- Mn3Si [Pm-3n], double counting: fixed, bands: pbesol, kelvin: 600: PBEsol+DMFT at 600 K with a fixed double counting magnetic ions' share of the states at the poorer edge of the gap by DMFT, taken as 0 if there is no gap or a wide band sets it 0.00 %
- Nb5Co3 [Im-3m], double counting: fixed, bands: pbesol, kelvin: 600: PBEsol+DMFT at 600 K with a fixed double counting magnetic ions' share of the states at the poorer edge of the gap by DMFT, taken as 0 if there is no gap or a wide band sets it 0.00 %
- V5Li7S12 [P-1], double counting: fixed, bands: pbesol, kelvin: 600: PBEsol+DMFT at 600 K with a fixed double counting magnetic ions' share of the states at the poorer edge of the gap by DMFT, taken as 0 if there is no gap or a wide band sets it 0.00 %
- Mn2La3N6 [I4/mmm], double counting: fixed, bands: r2scan, kelvin: 600: r2SCAN+DMFT at 600 K with a fixed double counting magnetic ions' share of the states at the poorer edge of the gap by DMFT, taken as 0 if there is no gap or a wide band sets it 0.00 %, mean lasting moment of the Mn atoms by DMFT 2.11 μB
- Pd2Co [Immm], double counting: fixed, kelvin: 600: r2SCAN+DMFT at 600 K with a fixed double counting magnetic ions' share of the states at the poorer edge of the gap by DMFT, taken as 0 if there is no gap or a wide band sets it 0.00 %
- Pd8NiB [C2/m], double counting: fixed, bands: pbesol, kelvin: 600: PBEsol+DMFT at 600 K with a fixed double counting magnetic ions' share of the states at the poorer edge of the gap by DMFT, taken as 0 if there is no gap or a wide band sets it 0.00 %
- Nb4O5 [Cmmm], double counting: following, bands: pbesol, kelvin: 600: PBEsol+DMFT at 600 K magnetic ions' share of the states at the poorer edge of the gap by DMFT, taken as 0 if there is no gap or a wide band sets it 0.00 %
- ZnPd2Ni [I4/mmm]: r2SCAN+DMFT at 600 K with a fixed double counting magnetic ions' share of the states at the poorer edge of the gap by DMFT, taken as 0 if there is no gap or a wide band sets it 0.00 %
- LaNbO3 [Pnma], double counting: following, bands: pbesol, kelvin: 600: PBEsol+DMFT at 600 K magnetic ions' share of the states at the poorer edge of the gap by DMFT, taken as 0 if there is no gap or a wide band sets it 0.00 %
- Al5V2C5 [P6_3/mmc], u: 4.4, j: 0.49, double counting: fixed, bands: r2scan, kelvin: 600: r2SCAN+DMFT at 600 K with U = 4.4 eV, J = 0.49 eV and a fixed double counting magnetic ions' share of the states at the poorer edge of the gap by DMFT, taken as 0 if there is no gap or a wide band sets it 0.00 %
- Cr3Ni3C [Fd-3m], u: 4.7, double counting: fixed, bands: pbesol, kelvin: 600: PBEsol+DMFT at 600 K with U = 4.7 eV and a fixed double counting magnetic ions' share of the states at the poorer edge of the gap by DMFT, taken as 0 if there is no gap or a wide band sets it 0.00 %
- CdRh4Fe3 [Im-3m], double counting: fixed, bands: r2scan, kelvin: 600: r2SCAN+DMFT at 600 K with a fixed double counting magnetic ions' share of the states at the poorer edge of the gap by DMFT, taken as 0 if there is no gap or a wide band sets it 0.00 %, mean lasting moment of the Fe atoms by DMFT 2.88 μB
- PtPdNi4 [Amm2], double counting: fixed, kelvin: 600: r2SCAN+DMFT at 600 K with a fixed double counting magnetic ions' share of the states at the poorer edge of the gap by DMFT, taken as 0 if there is no gap or a wide band sets it 0.00 %
- PbFe3Ge2 [Cmmm], double counting: fixed, kelvin: 600: r2SCAN+DMFT at 600 K with a fixed double counting magnetic ions' share of the states at the poorer edge of the gap by DMFT, taken as 0 if there is no gap or a wide band sets it 0.00 %
- rutile NbO2: PBEsol+DMFT at 600 K magnetic ions' share of the states at the poorer edge of the gap by DMFT, taken as 0 if there is no gap or a wide band sets it 0.00 %
- MnPdGe [P-62m], double counting: following, bands: r2scan, kelvin: 600: r2SCAN+DMFT at 600 K magnetic ions' share of the states at the poorer edge of the gap by DMFT, taken as 0 if there is no gap or a wide band sets it 0.00 %
- Fe6MoTi2 [P-3m1]: PBEsol+DMFT at 600 K with a fixed double counting magnetic ions' share of the states at the poorer edge of the gap by DMFT, taken as 0 if there is no gap or a wide band sets it 0.00 %
- Fe3Cu [Pm-3m]: PBEsol+DMFT at 600 K with a fixed double counting magnetic ions' share of the states at the poorer edge of the gap by DMFT, taken as 0 if there is no gap or a wide band sets it 0.00 %, mean lasting moment of the Fe atoms by DMFT 1.96 μB
- Fe2Co3Ga [P-3m1]: r2SCAN+DMFT at 600 K with a fixed double counting magnetic ions' share of the states at the poorer edge of the gap by DMFT, taken as 0 if there is no gap or a wide band sets it 0.00 %, mean lasting moment of the Fe atoms by DMFT 2.51 μB
- WNb7Ti2Se16 [P-6m2], double counting: fixed, bands: r2scan, kelvin: 600: r2SCAN+DMFT at 600 K with a fixed double counting magnetic ions' share of the states at the poorer edge of the gap by DMFT, taken as 0 if there is no gap or a wide band sets it 0.00 %
- MnMoC [Pna2_1], double counting: fixed, bands: pbesol, kelvin: 600: PBEsol+DMFT at 600 K with a fixed double counting magnetic ions' share of the states at the poorer edge of the gap by DMFT, taken as 0 if there is no gap or a wide band sets it 0.00 %
- NbVO4 [Pbcn]: r2SCAN+DMFT at 600 K magnetic ions' share of the states at the poorer edge of the gap by DMFT, taken as 0 if there is no gap or a wide band sets it 81 %
- Na7CaTi8Te16 [P-3m1], double counting: fixed, bands: r2scan, kelvin: 600: r2SCAN+DMFT at 600 K with a fixed double counting magnetic ions' share of the states at the poorer edge of the gap by DMFT, taken as 0 if there is no gap or a wide band sets it 0.00 %
- TiMnB4 [Pbam], double counting: fixed, bands: r2scan, kelvin: 600: r2SCAN+DMFT at 600 K with a fixed double counting magnetic ions' share of the states at the poorer edge of the gap by DMFT, taken as 0 if there is no gap or a wide band sets it 0.00 %